Calculated properties

G0W0 with the Bethe-Salpeter equation (from r2SCAN) predicts that monoclinic AlGaS3 (space group Cc, monoclinic) has a calculated optical band gap (G0W0-BSE) of 3.67 eV, a lowest direct exciton energy (G0W0+BSE) of 3.69 eV and a calculated Eb of the optical-gap exciton of 0.32 eV.